Calculated properties

Crystal, Space group, Case, experiment, Method, Remark, Result
BiInO₃, Pnma, electrons as charge carriers, -, HSE06 + spin-orbit coupling, -, Seebeck coefficient at 300 K (doping 1e+18 per cm³) -544 μV/K; Seebeck coefficient at 300 K (doping 1e+19 per cm³) -349 μV/K; Seebeck coefficient at 300 K (doping 1e+20 per cm³) -179 μV/K; Seebeck coefficient at 300 K (doping 1e+21 per cm³) -72 μV/K
Pt₅SnSb, P4/mmm, "neutral Pt vacancy (VPt) (10-fold site), 28-atom supercell, referenced to the pure elements", -, r2SCAN, -, defect formation energy 0.7 eV
β-YF3-type YF₃(010) covered by Na(110), -, -, -, r²SCAN+rVV10, this method failed a lab check: a work of adhesion's change between two substrates, work of separation 0.340 J/m²; work of adhesion (at most twice the metal's surface energy) 0.344 J/m²; contact angle 71.9 degrees
Hf3Rh4Ge2Si2, Immm, -, -, r2SCAN, -, resistivity times mean free path along worst axis 28.4 ×10⁻¹⁶ Ω m²
Ta₃Rh₂Ir, P4/mmm, -, -, r2SCAN, -, "electrons per atom (filled shells, Ta 5d) 3.9; band centre from the Fermi level (filled shells, Ta 5d) -2.75 eV; electrons per atom (filled shells, Rh 4d) 8.2; band centre from the Fermi level (filled shells, Rh 4d) -3.14 eV; electrons per atom (filled shells, Ir 5d) 7.9; band centre from the Fermi level (filled shells, Ir 5d) -3.49 eV"
GeSe, Pmn2₁, -, "GeSe (orthorhombic, Pnma): band gap = 1.16 eV", r²SCANh, -, calculated band gap 1.1 eV
La2YMg6, P6/mmm, -, -, r2SCAN, -, nearest neighbours (Mg–Mg) 3.03 Å; nearest neighbours (La–La) 3.37 Å; nearest neighbours (Y–Y) 3.37 Å
Ca₂AgCu₄As₃, P4̄m2, "neutral As vacancy (VAs) (4-fold site), 30-atom supercell, referenced to the pure elements", -, r2SCAN, -, defect formation energy 2.3 eV